Task: estimate the r²SCAN+rVV10 result for a tetragonal Zr3Te(100)/tetragonal AgLaOS(001) junction.
Answer: shortest distance across 2.63 Å and interface dipole -1.03 eV

Task: estimate the r²SCAN+rVV10 result for a δ-NbN(100)/tetragonal InGaP2(112) [zincblende (110)] junction.
Answer: shortest distance across 2.57 Å and interface dipole -1.85 eV